{"formula": "Hg3STe2", "sg": "P1", "xc": "r²SCAN", "remark": "doubtful: a label or description may not fit the structure that was computed", "total energy with respect to the C2 configuration with 38% unlike-atom pairs [meV atom⁻¹]": 2.279}